{"compound": "ZnAg2F8", "space_group": "P2_1/c", "method": "r²SCAN", "phonon entropy Sph(50 K) [J/(mol K)]": 33, "phonon entropy Sph(100 K) [J/(mol K)]": 96, "phonon entropy Sph(200 K) [J/(mol K)]": 209, "phonon entropy Sph(298 K) [J/(mol K)]": 295, "phonon entropy Sph(600 K) [J/(mol K)]": 470, "phonon entropy Sph(1000 K) [J/(mol K)]": 605}
{"compound": "Sn3PSe2", "space_group": "I4/mmm", "method": "r2SCAN+rVV10", "energy above the ground-state hull [meV atom⁻¹]": 79, "crystal binding energy relative to isolated atoms [eV per atom]": 3.49, "N(EF) [per eV per atom]": 0.35, "Sommerfeld constant without mass enhancement [mJ/(mol K²)]": 4.92, "D_calc [g cm⁻³]": 6.07, "formation energy with SOC [eV per atom]": -0.253}